Computed values

## monoclinic silicon pyrophosphate (P21/c, no. 14)
r2SCAN meta-GGA results
highest polar longitudinal frequency: 1330 cm-1